First-principles data

With TM, we obtain for CsNaSe in P4/nmm a unit cell volume of 196.8 Å³, a number of atoms in the cell of 6 and a volume per atom of 32.80 Å³.
Calculations on Al<sub>2</sub>SSe<sub>2</sub> in No. 12 with rev-vdW-DF2 yield a unit cell volume (Z = 4) of 455.2 Å³.
With r2SCAN, we obtain for ZrRhIrSn in I-4m2 a unit cell volume (8 atoms) of 136.2 Å³.
Calculations on Y4C in P-3m1 with r2SCAN yield a unit cell volume (Z = 1) of 138.8 Å³.
Calculations on Mo<sub>3</sub>Ba<sub>4</sub>O<sub>13</sub> in No. 217 with PBE yield a unit cell volume of 709.2 Å³ and a number of formula units Z of 2.
Calculations on In<sub>2</sub>PdLaSi in No. 44 with HSEsol yield a unit cell volume (Z = 2) of 214.3 Å³.
With LDA, we obtain for MoYN<sub>3</sub> in No. 40 a unit cell volume of 280.8 Å³, a number of atoms in the cell of 20 and a volume per atom of 14.04 Å³.
Calculations on SnAl<sub>2</sub>Ti<sub>5</sub> in No. 139 with r2SCAN yield a unit cell volume of 271.8 Å³ and a number of formula units Z of 2.
Calculations on TiZr<sub>2</sub>Pb<sub>3</sub>O<sub>9</sub> in No. 156 with HSE06 yield a unit cell volume (Z = 1) of 207.6 Å³.
With BEEF-vdW, we obtain for B19 PtTi in No. 51 a unit cell volume of 63.28 Å³ and a number of formula units Z of 2.
Calculations on AlCsSe<sub>2</sub> in No. 15 with PBEsol yield a unit cell volume (Z = 4) of 532.8 Å³ and a volume per atom of 33.30 Å³.
Calculations on ordered CdTe<sub>0.5</sub>S<sub>0.5</sub> in No. 160 with r2SCAN+rVV10 yield a unit cell volume (hexagonal axes, 12 atoms) of 354.8 Å³.